First-principles data

Task: estimate the r2SCAN+rVV10 result for potassium disulfide [P6₃/mmc].
Answer: hole mass (in the ab plane) 2.3 m_e and hole mass (along c) 1.1 m_e

Q: What does r2SCAN+rVV10 give for Cu₂MnAlTe₄ [I4̄2m]?
A: The elastic constant (C11) is 65.7 GPa, the elastic constant (C12) is 50.9 GPa, the elastic constant (C13) is 47.5 GPa, the elastic constant (C33) is 67.0 GPa, the elastic constant (C44) is 19.1 GPa and the elastic constant (C66) is 21.1 GPa.

Q: What does r2SCAN meta-GGA give for BaBi₂F₁₁ [Ibam]?
A: The states at the Fermi level is 0.25 per eV per atom.

Task: estimate the r2SCAN with HSE06 band edges result for interstitial P in MgSnP2 [I-42d] (in the growth that favours it most) (remark: further charges may be stable).
Answer: formation energy with Fermi level in mid gap 2.38 eV

Task: estimate the r2SCAN meta-GGA result for Y₂TeO₆ [P2₁/c].
Answer: energy above hull 67 meV/atom, cohesive energy 5.78 eV/atom, density 5.32 g/cm³ and formation energy with spin-orbit coupling -2.714 eV/atom

Q: What does r2SCAN meta-GGA give for ZrSn3 [Cmcm]?
A: The colour CIELAB (L*) is 83, the colour CIELAB (a*) is -1, the colour CIELAB (b*) is 2 and the colour CIELAB (C*) is 2.

Q: What does r2SCAN meta-GGA give for IrIn₂Sn [Cmcm]?
A: The resistivity times mean free path along worst axis is 23.9 ×10⁻¹⁶ Ω m².

Task: estimate the HISS result for BaSrCu4 [Immm].
Answer: volume 24.5 Å³/atom